r2SCAN+rVV10 gives Mg2Al2Se3S2 (#164) a magnetic moment of 0.00 μB per formula unit. AM05 predicts that V2Te3 (#148) (remark: not the ground state) has a magnetic moment of 3.33 μB per formula unit. r2SCAN+rVV10 gives Ag2HgSnTeS3 (Cm) a magnetic moment of 0.00 μB per formula unit. r2SCAN+rVV10 gives MgZnS2 (I-42d) a magnetic moment of 0.00 μB per formula unit. DFT-r2SCAN gives Mn2GaGe (I4/mmm) a magnetic moment of 0.00 μB per formula unit. DFT-PBEsol gives Pt8Ni2ZnHg (#139) (remark: another spin order may be lower) a magnetic moment of 2.81 μB per formula unit. DFT-r2SCAN gives BaVO2H (#123) (remark: other calculations of this phase find no net moment) a magnetic moment of 2.0 μB per formula unit. DFT-r2SCAN predicts that Ta2ON2 (#62) has a magnetic moment of 0.00 μB per formula unit. DFT-PBEsol gives YbNi4Zn (F-43m) (remark: doubtful) a magnetic moment of 0.48 μB per formula unit. EV93 gives Co3AgCu2Au2 (#160) (remark: another spin order may be lower) a magnetic moment of 5.37 μB per formula unit. r2SCAN+rVV10 gives Cs2AgVTeS3 (Cc) a magnetic moment of 0.00 μB per formula unit. DFT-r2SCAN gives ThPdPb (#189) a magnetic moment of 0.00 μB per formula unit. DFT-r2SCAN predicts that KPb4LaF12 (#65) has a magnetic moment of 0.00 μB per formula unit. HSEsol gives AgInSeS (#24) a magnetic moment of 0.00 μB per formula unit. DFT-HSE06 predicts that TaCo2In (#123) (remark: another spin order may be lower) has a magnetic moment of 2.29 μB per formula unit. DFT-r2SCAN gives NiPt5 (#123) a magnetic moment of 2.80 μB per formula unit. r2SCAN+rVV10 gives Cs3NaPb8O18 (#166) a magnetic moment of 0.00 μB per formula unit. DFT-PBEsol gives Ag3TeSe2 (#44) a magnetic moment of 0.00 μB per formula unit. r2SCAN+rVV10 gives Rb4Ce3SbSe8 (#166) a magnetic moment of 1.00 μB per formula unit. optB86b-vdW predicts that C15 PuNi2 (remark: other calculations of this phase find no net moment) has a magnetic moment of 5.04 μB per formula unit. DFT-PBEsol predicts that ScTiTaOs4Al (#123) has a magnetic moment of 0.00 μB per formula unit. DFT-PBE gives PuScNi3Ga (#164) a magnetic moment of 0.00 μB per formula unit. DFT-HSE06 predicts that Al2TeO6 (#162) has a magnetic moment of 0.00 μB per formula unit. DFT-r2SCAN gives Cr4Ge2CN (#164) a magnetic moment of 0.38 μB per formula unit. DFT-r2SCAN gives BiFeO3 (#160) a magnetic moment of 0.00 μB per formula unit. DFT-r2SCAN gives Sr2Rh4NiBi3 (#115) (remark: another spin order may be lower) a magnetic moment of 1.14 μB per formula unit. DFT-r2SCAN gives CaInCrF6 (#149) (remark: another spin order may be lower) a magnetic moment of 3.00 μB per formula unit. DFT-r2SCAN predicts that PdAuBi3 (P21/m) has a magnetic moment of 0.00 μB per formula unit. r2SCAN+rVV10 predicts that cubic perovskite PbVO3 has a magnetic moment of 1.0 μB per formula unit. DFT-HSE06 gives LiZn2GaS4 (#121) a magnetic moment of 0.00 μB per formula unit. DFT-r2SCAN predicts that NiIr2Pt (P4mm) has a magnetic moment of 0.00 μB per formula unit. r2SCAN+rVV10 predicts that wurtzite InP (P63mc) has a magnetic moment of 0.00 μB per formula unit.